First-principles data

crystal; symmetry; method; result
Ga4TeSeS2; #40; PBEsol; unit cell volume (32 atoms) 713.6 Å³
HfZrTa2Sn2; Fmm2; r2SCAN; "unit cell volume 503.5 Å³; number of atoms in the cell 24"
BaSiClF5; #107; r2SCAN; "unit cell volume 343.6 Å³; number of formula units Z 2; volume per atom 21.47 Å³"
Pt2Te3; #166; rev-vdW-DF2; unit cell volume (hexagonal axes, Z = 6) 726.0 Å³
Sn3Zn3TaZr2Mg3; #2; r2SCAN; "unit cell volume 228.0 Å³; number of formula units Z 1"
Rh3Sc2Ca; #123; r2SCAN; "unit cell volume 105.2 Å³; number of formula units Z 1; volume per atom 17.53 Å³"
GeSi3; P3m1; GFN1-xTB (tight binding); "unit cell volume 90.23 Å³; number of atoms in the cell 4"
AlInSrTe2Se2; #30; r2SCAN; "unit cell volume 454.5 Å³; number of atoms in the cell 14; volume per atom 32.47 Å³"
ZnCsAs; #194; SCAN+rVV10; "unit cell volume 180.8 Å³; number of formula units Z 2"
NiTiGe2Si2; #5; PBEsol; "unit cell volume (Z = 2) 169.5 Å³; volume per atom 14.12 Å³"
TaTiBa2O6; #225; LDA; "unit cell volume (40 atoms) 507.8 Å³; volume per atom 12.70 Å³"
MgNi6As4; P-6m2; PBEsol; "unit cell volume 144.8 Å³; number of atoms in the cell 11"